First-principles data

r²SCAN run on NaTl2AgF8 [I-4m2] finished: energy above hull = 17 meV/atom, cohesive energy = 3.31 eV/atom, states at Fermi level = 0.13 per eV per atom, unenhanced Sommerfeld coefficient = 3.7 mJ/(mol K²), density = 7.11 g/cm³, formation energy with spin-orbit coupling = -2.020 eV/atom
r²SCAN run on amorphous Co84Hf16 (remark: a learned potential made the glass; some cells are partly ordered) finished: vibrational entropy at 300 K = 3.85 k_B per atom, zero-point energy = 33.4 meV/atom
r²SCAN run on SrAgIn6 [P4/mmm] finished: energy above hull = 2 meV/atom, cohesive energy = 2.66 eV/atom, states at Fermi level = 0.26 per eV per atom, unenhanced Sommerfeld coefficient = 4.80 mJ/(mol K²), density = 6.75 g/cm³
r²SCAN run on Mg1 Se2 Sn1 [R-3m, #166] finished: entropy at 298.15 K = 167.36 J/(mol K)
r²SCAN+rVV10 run on YZrSe3 [C2] finished: energy above hull = 42 meV/atom, cohesive energy = 5.54 eV/atom, states at Fermi level = 0.47 per eV per atom, unenhanced Sommerfeld coefficient = 5.55 mJ/(mol K²), density = 5.42 g/cm³
r²SCAN run on zircon-type TbCrO4 finished: energy above hull = 0.0 meV/atom, states at Fermi level = 0.26 per eV per atom, unenhanced Sommerfeld coefficient = 3.66 mJ/(mol K²), density = 5.74 g/cm³, net moment without 4f moments = 1 μB per formula unit
r²SCAN run on Cs2 H4 Pt1 [P42/mnm, #136] finished: isochoric heat capacity (50 K) = 60.9 J/(mol K), isochoric heat capacity (100 K) = 73.5 J/(mol K), isochoric heat capacity (200 K) = 90.3 J/(mol K), isochoric heat capacity (298 K) = 105.7 J/(mol K), isochoric heat capacity (600 K) = 135.8 J/(mol K), isochoric heat capacity (1000 K) = 154.7 J/(mol K)
PBEsol+DMFT run on Fe1 Ga5 Zr6 [Immm, #71] finished: electronic heat capacity coefficient γ = 53.87 mJ/(mol K²)